Calculated properties

amorphous Hf53Si47 oxide by r2SCAN+rVV10 (remark: a learned potential made the glass) => harmonic cV at 100 K 0.146 J/g·K, harmonic cV at 150 K 0.219 J/g·K, harmonic cV at 200 K 0.279 J/g·K, harmonic cV at 250 K 0.326 J/g·K, harmonic cV at 300 K 0.363 J/g·K, harmonic cV at 400 K 0.416 J/g·K
a-Fe–Y–B (56 at.% Fe, 20 at.% Y and 24 at.% B) by r²SCAN (remark: a learned potential made the glass) => harmonic cV at 100 K 0.236 J/g·K, harmonic cV at 150 K 0.316 J/g·K, harmonic cV at 200 K 0.364 J/g·K, harmonic cV at 250 K 0.395 J/g·K, harmonic cV at 300 K 0.416 J/g·K, harmonic cV at 400 K 0.441 J/g·K
non-crystalline Ta0.72Zr0.28Ox by r2SCAN+rVV10 (remark: a learned potential made the glass) => harmonic cV at 500 K 0.381 J/g·K, harmonic cV at 600 K 0.395 J/g·K
non-crystalline indium gallium tin oxide (In0.61Ga0.29Sn0.1O1.55) by r2SCAN+rVV10 (remark: a learned potential made the glass) => harmonic cV at 100 K 0.172 J/g·K, harmonic cV at 150 K 0.251 J/g·K, harmonic cV at 200 K 0.311 J/g·K, harmonic cV at 250 K 0.356 J/g·K, harmonic cV at 300 K 0.388 J/g·K, harmonic cV at 400 K 0.429 J/g·K
non-crystalline Ge–Sb–Se (44 at.% Ge, 19 at.% Sb and 37 at.% Se) by r2SCAN+rVV10 (remark: a learned potential made the glass) => harmonic cV at 100 K 0.211 J/g·K, harmonic cV at 150 K 0.250 J/g·K, harmonic cV at 200 K 0.268 J/g·K, harmonic cV at 250 K 0.277 J/g·K, harmonic cV at 300 K 0.283 J/g·K, harmonic cV at 400 K 0.288 J/g·K
non-crystalline As–Te–Se (30 at.% As, 25 at.% Te and 45 at.% Se) by r2SCAN+rVV10 (remark: a learned potential made the glass) => harmonic cV at 100 K 0.206 J/g·K, harmonic cV at 150 K 0.239 J/g·K, harmonic cV at 200 K 0.254 J/g·K, harmonic cV at 250 K 0.262 J/g·K, harmonic cV at 300 K 0.266 J/g·K, harmonic cV at 400 K 0.271 J/g·K
amorphous Si28Ga10Se62 by r2SCAN+rVV10 (remark: a learned potential made the glass) => harmonic cV at 100 K 0.226 J/g·K, harmonic cV at 150 K 0.282 J/g·K, harmonic cV at 200 K 0.316 J/g·K, harmonic cV at 250 K 0.338 J/g·K, harmonic cV at 300 K 0.352 J/g·K, harmonic cV at 400 K 0.367 J/g·K
amorphous Ta44Si31Hf25 oxide by r2SCAN+rVV10 (remark: a learned potential made the glass) => harmonic cV at 500 K 0.406 J/g·K, harmonic cV at 600 K 0.424 J/g·K
amorphous Ti88Zr12 oxide by r2SCAN+rVV10 (remark: a learned potential made the glass) => harmonic cV at 500 K 0.773 J/g·K, harmonic cV at 600 K 0.802 J/g·K
non-crystalline indium-oxygen (40 at.% In and 60 at.% O) by r2SCAN+rVV10 (remark: a learned potential made the glass) => harmonic cV at 500 K 0.411 J/g·K, harmonic cV at 600 K 0.422 J/g·K
non-crystalline Hf0.74Al0.19Si0.07Ox by r2SCAN+rVV10 (remark: a learned potential made the glass) => harmonic cV at 100 K 0.123 J/g·K, harmonic cV at 150 K 0.187 J/g·K, harmonic cV at 200 K 0.239 J/g·K, harmonic cV at 250 K 0.279 J/g·K, harmonic cV at 300 K 0.310 J/g·K, harmonic cV at 400 K 0.350 J/g·K
non-crystalline In-Ga-O (cation ratio In:Ga = 62:38) by r2SCAN+rVV10 (remark: a learned potential made the glass) => harmonic cV at 100 K 0.176 J/g·K, harmonic cV at 150 K 0.257 J/g·K, harmonic cV at 200 K 0.319 J/g·K, harmonic cV at 250 K 0.364 J/g·K, harmonic cV at 300 K 0.397 J/g·K, harmonic cV at 400 K 0.439 J/g·K
non-crystalline Al-Si-O-N (cation ratio Al:Si = 60:40, N/(N+O) = 0.27) by r2SCAN+rVV10 (remark: a learned potential made the glass) => harmonic cV at 100 K 0.214 J/g·K, harmonic cV at 150 K 0.379 J/g·K, harmonic cV at 200 K 0.526 J/g·K, harmonic cV at 250 K 0.650 J/g·K, harmonic cV at 300 K 0.751 J/g·K, harmonic cV at 400 K 0.898 J/g·K
non-crystalline silicon-carbon-nitrogen (46 at.% Si, 20 at.% C and 34 at.% N, mass density 2.736 g cm⁻³) by r2SCAN+rVV10 (remark: a learned potential made the glass; the glass is under strong stress) => harmonic cV at 500 K 0.992 J/g·K, harmonic cV at 600 K 1.06 J/g·K
non-crystalline B0.742N0.258:H (38 at.% H, mass density 1.966 g cm⁻³) by r2SCAN+rVV10 (remark: a learned potential made the glass) => harmonic cV at 100 K 0.195 J/g·K, harmonic cV at 150 K 0.399 J/g·K, harmonic cV at 200 K 0.642 J/g·K, harmonic cV at 250 K 0.899 J/g·K, harmonic cV at 300 K 1.15 J/g·K, harmonic cV at 400 K 1.57 J/g·K
non-crystalline C:H (7 at.% H, mass density 2.408 g cm⁻³) by r2SCAN+rVV10 (remark: a learned potential made the glass) => harmonic cV at 500 K 1.30 J/g·K, harmonic cV at 600 K 1.48 J/g·K
amorphous La53Al31Ti16 oxide by r2SCAN+rVV10 (remark: a learned potential made the glass) => harmonic cV at 100 K 0.191 J/g·K, harmonic cV at 150 K 0.277 J/g·K, harmonic cV at 200 K 0.343 J/g·K, harmonic cV at 250 K 0.391 J/g·K, harmonic cV at 300 K 0.427 J/g·K, harmonic cV at 400 K 0.473 J/g·K
non-crystalline TaLaOx (Ta:La = 88:12) by r2SCAN+rVV10 (remark: a learned potential made the glass) => harmonic cV at 100 K 0.132 J/g·K, harmonic cV at 150 K 0.191 J/g·K, harmonic cV at 200 K 0.235 J/g·K, harmonic cV at 250 K 0.269 J/g·K, harmonic cV at 300 K 0.294 J/g·K, harmonic cV at 400 K 0.328 J/g·K
non-crystalline Si-Zr-O-N (cation ratio Si:Zr = 92:8, N/(N+O) = 0.17) by r2SCAN+rVV10 (remark: a learned potential made the glass) => harmonic cV at 500 K 0.899 J/g·K, harmonic cV at 600 K 0.959 J/g·K
non-crystalline antimony-tellurium (60 at.% Sb and 40 at.% Te) by r2SCAN+rVV10 (remark: a learned potential made the glass) => harmonic cV at 500 K 0.199 J/g·K, harmonic cV at 600 K 0.200 J/g·K
non-crystalline In–Se (5 at.% In and 95 at.% Se) by r2SCAN+rVV10 (remark: a learned potential made the glass) => harmonic cV at 100 K 0.227 J/g·K, harmonic cV at 150 K 0.264 J/g·K, harmonic cV at 200 K 0.281 J/g·K, harmonic cV at 250 K 0.290 J/g·K, harmonic cV at 300 K 0.296 J/g·K, harmonic cV at 400 K 0.301 J/g·K
amorphous Zn60Sn23In17 oxide by r2SCAN+rVV10 (remark: a learned potential made the glass) => harmonic cV at 500 K 0.491 J/g·K, harmonic cV at 600 K 0.505 J/g·K
non-crystalline gallium indium zinc oxide (Ga0.54In0.26Zn0.2O1.4) by r2SCAN+rVV10 (remark: a learned potential made the glass) => harmonic cV at 100 K 0.198 J/g·K, harmonic cV at 150 K 0.287 J/g·K, harmonic cV at 200 K 0.356 J/g·K, harmonic cV at 250 K 0.408 J/g·K, harmonic cV at 300 K 0.446 J/g·K, harmonic cV at 400 K 0.494 J/g·K
non-crystalline silicon-carbon-nitrogen (63 at.% Si, 10 at.% C and 27 at.% N, mass density 2.537 g cm⁻³) by r2SCAN+rVV10 (remark: a learned potential made the glass) => harmonic cV at 500 K 0.921 J/g·K, harmonic cV at 600 K 0.968 J/g·K
amorphous Sb33Ge17S50 by r2SCAN+rVV10 (remark: a learned potential made the glass) => harmonic cV at 500 K 0.353 J/g·K, harmonic cV at 600 K 0.356 J/g·K
non-crystalline TaHfAlOx (Ta:Hf:Al = 80:14:6) by r2SCAN+rVV10 (remark: a learned potential made the glass) => harmonic cV at 500 K 0.352 J/g·K, harmonic cV at 600 K 0.366 J/g·K
non-crystalline zirconium tellurium oxide (Te/(Zr+Te) = 0.5) by r2SCAN+rVV10 (remark: a learned potential made the glass) => harmonic cV at 100 K 0.180 J/g·K, harmonic cV at 150 K 0.264 J/g·K, harmonic cV at 200 K 0.327 J/g·K, harmonic cV at 250 K 0.374 J/g·K, harmonic cV at 300 K 0.408 J/g·K, harmonic cV at 400 K 0.451 J/g·K
non-crystalline titanium silicon oxide (Si/(Ti+Si) = 0.36) by r2SCAN+rVV10 (remark: a learned potential made the glass) => harmonic cV at 500 K 0.864 J/g·K, harmonic cV at 600 K 0.907 J/g·K
non-crystalline Ge–As–Te–Se (25 at.% Ge, 14 at.% As, 33 at.% Te and 28 at.% Se) by r2SCAN+rVV10 (remark: a learned potential made the glass) => harmonic cV at 500 K 0.264 J/g·K, harmonic cV at 600 K 0.265 J/g·K
amorphous B74N26 at 3.061 g/cm³ by r2SCAN+rVV10 (remark: a learned potential made the glass; the glass is under strong stress) => harmonic cV at 500 K 1.45 J/g·K, harmonic cV at 600 K 1.62 J/g·K
non-crystalline In–Si–Te (20 at.% In, 29 at.% Si and 51 at.% Te) by r2SCAN+rVV10 (remark: a learned potential made the glass) => harmonic cV at 500 K 0.252 J/g·K, harmonic cV at 600 K 0.254 J/g·K
non-crystalline Si-B-O-N (cation ratio Si:B = 75:25, N/(N+O) = 0.65) by r2SCAN+rVV10 (remark: a learned potential made the glass) => harmonic cV at 500 K 1.01 J/g·K, harmonic cV at 600 K 1.09 J/g·K